compound, symmetry, method, result
La2CuAl, Pmm2, PET-OMat-S (machine-learned potential), conventional cell volume 100.7 Å³; number of atoms in the cell 4
La3TiO6, P21/m, r²SCAN+U, unit-cell volume 582.8 Å³; number of formula units Z 4; volume per atom 14.57 Å³
NbVSe₅, #6, PBE+D3(BJ), cell volume V (Z = 1) 189.2 Å³
ZrTi₂S, #63, HSE06, conventional cell volume 258.3 Å³; number of atoms in the cell 16